At the hybrid DFT (HSE06) level, the point defect N_S in CuSScSe2Sr (No. 63) shows a transition level ε(-/0) measured from the VBM of 0.02 eV and a transition level ε(-/0) measured down from the CBM of 1.59 eV.

According to DFT (r2SCAN), a randomly mixed alloy of W0.25Fe0.75 (No. 229) has a mean abs. μ_spin in Fe spheres of 2.56 μ_B and a mean abs. μ_spin in W spheres of 0.31 μ_B.

At the G₀W₀@HSE06 level, β-Ga2Se3 (on the r2SCAN structure) shows a theoretical energy gap of 2.6 eV. When Ga2Se3 (Cc) is measured, the band gap is 2.04 eV (β, 77 K, indirect, electroabsorption).

According to DFT (r2SCAN), a (1 0 1) slab of NiRuSi2 (No. 4) (no spin) has a surface energy γ of 1.9 J/m².